Simulation summary

Crystal, Space group, Functional, Result
(NH3OH)Cl, P21/c, r²SCAN+rVV10, cell volume V 262.1 Å³; number of atoms in the cell 28
Ga3Al3As5Sb, Cm, PBE, volume of the conventional unit cell (Z = 2) 594.6 Å³
Pt2Ge, P63/mmc, PBEsol, cell volume (6 atoms) 91.72 Å³; volume per atom 15.29 Å³
Zr2Ti2N3, C2/m, MACE-MPA-0 (machine-learned potential), volume of the conventional unit cell 175.1 Å³; number of formula units Z 2
NbSe2, P63/mmc, PBE+D3(BJ), cell volume V 123.5 Å³; number of formula units Z 2; volume per atom 20.58 Å³
Sc2VN3, P63/mmc, r²SCAN, conventional cell volume 122.9 Å³; number of atoms in the cell 12
L12 Ag3In, -, r²SCAN, volume of the conventional unit cell 73.60 Å³; number of atoms in the cell 4
FePt3Co2, Pmmm, EAM (force field), cell volume 154.4 Å³; number of formula units Z 2; volume per atom 12.86 Å³
MgNb2Rh3, P4/mmm, PET-OMat-S (machine-learned potential), volume of the unit cell 94.94 Å³; number of formula units Z 1; volume per atom 15.82 Å³
KHg(BC3N3)(CN), P21/c, r²SCAN, unit-cell volume 846.6 Å³; number of formula units Z 4
CoAuSn8, C222, PW91, volume of the unit cell (Z = 2) 498.8 Å³
ZrTaCoNi3, R3m, PBEsol, "conventional cell volume (hexagonal axes, 18 atoms) 232.2 Å³; volume per atom 12.90 Å³"